Calculated properties

Formula, Space group, Case, Method, Remark, Result, experiment
EuH6Pt2, P4/mmm, -, DFT-r2SCAN, -, position of the reflectivity dip 390 nm; dip reflectivity R_dip 21 %, -
NaPb2LaBr8, P2/m, -, r2SCAN+rVV10, -, convex hull distance ΔE_hull 65 meV per atom; atomisation energy per atom 3.48 eV per atom; density ρ 4.79 g/cm^3; formation energy with SOC -1.480 eV per atom, -
MgRuSb(001) slab, P4/nmm, -, r2SCAN+rVV10, -, work function 3.30 eV, -
Ag2Au3, C2/m, +2.4% (001) biaxial strain, SevenNet-l3i5 (machine-learned potential), -, "strain energy Es 4.670 meV per atom; average in-plane normal stress (+ tensile, − compressive) 1.690 GPa", -
4H-CSi, -, beryllium replacing silicon adjacent to vanadium replacing silicon, DFT-r2SCAN, -, "lowest calculated energy vs. the NN pair (charge -1, separation 4.36 Å) 0.53 eV", -
Br2Gd2Si, P-3m1, -, r2SCAN+rVV10, -, electron effective mass in the ab plane 0.25 m₀; me*[001] 1.2 m₀, -
AgScCr2O7, C2, -, DFT-HSE06, -, calculated band-gap energy 1.48 eV, -
B2CrNb2, P4/mbm, -, DFT-r2SCAN, -, absolute value of the nuclear quadrupole coupling constant of chromium 3.95 MHz; frequency of the uppermost Cr NQR line 1.97 MHz; electric field gradient (EFG) Vzz at boron nuclei 0.04 ×10²¹ V/m²; EFG asymmetry parameter η at the B site 0.58; absolute value of the nuclear quadrupole coupling constant of boron 0.041 MHz; frequency of the uppermost B NQR line 0.022 MHz, -
Rb2NaInCl4, P2/m, -, DFT-PBEsol, -, conduction-band effective mass 0.64 m₀, -
O6Sb2W, Aea2, -, DFT-r2SCAN, -, electric field gradient (EFG) Vzz at tungsten nuclei -25.0 ×10²¹ V/m²; EFG asymmetry parameter η at the W site 0.39; electric field gradient (EFG) Vzz at antimony nuclei -38.8 ×10²¹ V/m²; EFG asymmetry parameter η at the Sb site 0.53; absolute value of the nuclear quadrupole coupling constant of antimony 509 MHz; frequency of the uppermost Sb NQR line 146 MHz, -
NaPr2(SO4)2F3, C2/c, at 300 K, DFT-r2SCAN, -, median free path of the heat carriers 13 nm; median group velocity of heat-carrying phonons 2.8 km s⁻¹; median lifetime of heat-carrying phonons 4.5 ps, -
Hf2Ni2Zn, P4/mbm, -, DFT-r2SCAN, -, density of states at the Fermi level with spin-orbit coupling 0.74 per eV per atom; atomization energy per atom with SOC 4.98 eV per atom, -
K2Cu(SO4)2·6H2O, P21/c, -, r2SCAN+U, -, m(Cu) 0.78 μ_B, -
PbCrO(BO3), Pnma, -, r2SCAN+U, -, magnetization M 0.00 μ_B/atom, -
B2CoNb2, Cmmm, -, DFT-r2SCAN, -, E_f -0.66 eV per atom, -
β-O2Te, -, "XPS Te 3d signal, reference: NiTe2, in space group 164", DFT-r2SCAN, -, electron binding energy with the valence band edge Ev taken as zero 575.06 eV; BE shift 2.44 eV; initial-state component of the XPS chemical shift 0.55 eV; final-state contribution to the CLS 1.89 eV, -
MoN3Zr2, Cmcm, -, DFT-r2SCAN, -, E_f -1.41 eV per atom, -
Al2O5Ti, P-1, -, "r2SCAN, harmonic", -, "maximum phonon energy ħω_max (r²SCAN) 932 cm-1; wavenumber of the lowest-lying phonon that doubles the primitive unit cell at the r2SCAN level (negative for an unstable mode) 124 cm-1; upper-to-lower edge frequency ratio of the lowest phonon band gap (r2SCAN, 1 if no gap) 1", -
kappa-Ga2O3, Pna21, -, DFT-HSE06, -, calculated minimum direct band gap 4.29 eV; density ρ 6.12 g/cm^3; energy relative to competing phases 21 meV per atom, smallest direct gap 5.0 eV (ε (κ)); Ga2O3 (hexagonal): density 6440 kg/m³
antiperovskite InLa3O(110) slab, Pm-3m, "outermost layer LaInO, subsurface 2 La and, on the other side, outermost layer 2 La, subsurface LaInO", r2SCAN+rVV10, -, averaged surface energy E_surf 1.29 J/m^2; directionally averaged mean tensile surface stress f 1.2 N/m, -
C17H19ClN2O3, C2, -, r2SCAN+rVV10, -, bulk/shear modulus ratio 2.88; longitudinal elastic wave velocity (vl) 4.12 km s⁻¹; transverse sound velocity 2.01 km s⁻¹; average speed of sound 2.26 km s⁻¹; Debye temp. 325 K; glass limit of κ_lat 1.1 W m⁻¹ K⁻¹, -
S8V5, C2/m, -, r2SCAN+rVV10, -, calculated minimum direct band gap 0.23 eV, -
Heusler MnNi2Sb, -, -, OFR2, -, DOS within ~0.2 eV of EF 0.541 states/eV per atom; average vF 4.632 10⁵ m/s; spin polarization around the Fermi energy -11.96 %; largest local spin magnetic moment μ_spin 3.640 μ_B, -
antiperovskite InNSm3, -, -, DFT-r2SCAN, -, mean on-site force constant Φii of Sm 110 N/m; mean on-site force constant Φii of In 66 N/m; mean on-site force constant Φii of N 119 N/m, -
BaF7Nb(010) slab, P21/m, "outermost layer F, subsurface F and BaNbF3, from the bulk band edges", DFT-HSE06, -, valence band maximum below the vacuum level 10.68 eV, -
K4Na2TeO6, P21/c, -, DFT-r2SCAN, -, K a-axis RMS displacement at 298 K 0.113 Å; root-mean-square displacement of potassium atoms along b at 298 K 0.150 Å; u_rms of K along c at 298 K 0.112 Å; Na a-axis RMS displacement at 298 K 0.148 Å; root-mean-square displacement of sodium atoms along b at 298 K 0.134 Å; u_rms of Na along c at 298 K 0.158 Å, -
BaNi2O6Sr, P-6m2, -, DFT-HSE06, -, calculated minimum direct band gap 3.21 eV; calculated E_gap with SO coupling 3.07 eV, -
Pt4Ru, I4/m, -, DFT-HSE06, -, lowest zone-centre optic mode frequency (negative when imaginary) 116.8 cm-1, -
TiVCoAl, F-43m, -, DFT-r2SCAN, -, bulk modulus 154 GPa, -
Li2SnF6, R3, on the lattice of Li2PbF6, PET-MAD-S 1.6 (machine-learned potential), -, Hill-averaged shear modulus GH 18.98 GPa; isotropic Young's modulus in the Voigt–Reuss–Hill (VRH) scheme 46.24 GPa; C11 63.30 GPa; C12 16.69 GPa; C13 10.49 GPa; C33 47.69 GPa, -
CdCu2O4, I41/amd, p-type conduction, r2SCAN+SOC, "The undoped crystal's own electrons and holes change the coefficient by 10 μV/K or more up to 10¹⁹ per cm³ at 600 K and up to 10²⁰ at 900 K, and the second set's often at heavier doping and lower temperature too. Those values, of which some even have their sign reversed, hang on the gap, and on giving electrons and holes the same relaxation time. r2SCAN usually makes a gap too narrow. HSE06 gives these bands a gap of 2.40 eV", thermoelectric power at 900 K and a carrier density of 1e+18 cm⁻³ -262 μV K⁻¹; thermoelectric power at 900 K and a carrier density of 1e+19 cm⁻³ -74 μV K⁻¹; thermoelectric power at 900 K and a carrier density of 1e+20 cm⁻³ 450 μV K⁻¹; thermoelectric power at 900 K and a carrier density of 1e+21 cm⁻³ 299 μV K⁻¹, -
Cd2MgHg2ZnS6, Cm, -3% biaxial strain in the (001) plane, DFT-PBEsol, without LO-TO splitting, highest Γ-point phonon frequency 374 cm-1, -